Task: estimate the r2SCAN+U result for Ca1 Ni1 O8 Pt3 in R-3m, #166 (600 K).
Answer: cutoff frequency for 50% of the phonon heat transport 69 cm-1 and cutoff frequency for 90% of the phonon heat transport 158 cm-1

Q: What does r2SCAN+rVV10 give for Ba3 Bi1 La1 S6 in R-3c, #167 (300 K)?
A: The cutoff frequency for 50% of the phonon heat transport is 35 cm-1 and the cutoff frequency for 90% of the phonon heat transport is 112 cm-1.

Task: estimate the r2SCAN+rVV10 result for Cs1 Mn1 S3 in P-1, #2 (300 K).
Answer: cutoff frequency for 50% of the phonon heat transport 31 cm-1 and cutoff frequency for 90% of the phonon heat transport 172 cm-1

Task: estimate the DFT-r2SCAN result for Ba1 O9 Si4 in P-6c2, #188 (600 K).
Answer: cutoff frequency for 50% of the phonon heat transport 127 cm-1 and cutoff frequency for 90% of the phonon heat transport 432 cm-1